DFT results

| compound | space group | functional | result |
|---|---|---|---|
| LuAuAl intermetallic | P-62m, #189 | DFT (r2SCAN) | occupation n_3p per Al atom 2.5; occupied Al 3p band centre relative to EF -3.04 eV |
| Mg3Pd5 intermetallic | Cmmm, #65 | DFT (r2SCAN) | occupation n_4d per Pd atom 9.6; occupied Pd 4d band centre relative to EF -2.68 eV |
| barium nickel antimonide (BaNiSb) | P213, #198 | r2SCAN+rVV10 | occupation n_5p per Ba atom 6.0; occupied Ba 5p band centre relative to EF -13.99 eV; occupation n_3d per Ni atom 9.1; occupied Ni 3d band centre relative to EF -1.67 eV; occupation n_5s per Sb atom 1.7; occupied Sb 5s band centre relative to EF -9.64 eV |
| magnesium tungsten cobalt boride (Mg2WCo5B2) | P4/mbm, #127 | DFT (r2SCAN) | occupation n_5d per W atom 5.0; occupied W 5d band centre relative to EF -3.15 eV; occupation n_3d per Co atom 7.9; occupied Co 3d band centre relative to EF -2.04 eV; occupation n_2p per B atom 2.9; occupied B 2p band centre relative to EF -4.30 eV |